DFT results

With hybrid DFT (HSE06), we obtain for the point defect V_Sn in stannite-type SnZnAg2S4 (remark: further charges may be stable) an ε(-/2+) − E_v of 0.85 eV, an E_c − ε(-/2+) of 0.49 eV, an ε(2-/-) − E_v of 0.92 eV and an E_c − ε(2-/-) of 0.42 eV.
Calculations on Sn2SrBa3 in Ibam with DFT (r2SCAN) yield an rms displacement of Ba along the a axis at 298 K of 0.174 Å, a square root of the b-axis mean-square displacement of Ba at 298 K of 0.133 Å, an rms thermal displacement of Ba atoms parallel to c at 298 K of 0.171 Å, an rms displacement of Sr along the a axis at 298 K of 0.125 Å, a square root of the b-axis mean-square displacement of Sr at 298 K of 0.136 Å and an rms thermal displacement of Sr atoms parallel to c at 298 K of 0.118 Å.
Calculations on Ba2SiSe4 in P21/m (at 300 K) with r2SCAN+rVV10 yield a lattice thermal conductivity along the a axis within a single 100 nm grain of 0.62 W/m-K, a lattice thermal conductivity κ_L of an individual 100 nm crystallite along the b axis of 0.78 W/m-K and a c-axis lattice thermal conductivity of a single 100 nm grain of 0.74 W/m-K.
Calculations on GePS in Pnma (temperature: 300) with Boltzmann equation in PET-MAD, on a structure that the potential relaxed and DFT didn't yield a MLIP-BTE fraction of phonon thermal conductivity arising from intermode tunneling at 300 K of 0.98 %, a τ_4ph⁻¹/τ_tot⁻¹ for heat-carrying phonons at T = 300 K (machine-learned potential, Boltzmann equation) of 7.7 %, a phonon MFP at 50% of cumulative κ_L at 300 K from the Boltzmann transport equation with an MLIP of 55.7 nm, a lattice thermal conductivity along the a axis at 300 K from the Boltzmann transport equation with a machine learning interatomic potential of 2.88 W/m-K, a κ_L along b at 300 K (BTE, MLIP) of 26.09 W/m-K and a MLIP-based BTE lattice thermal conductivity along c at 300 K of 6.28 W/m-K.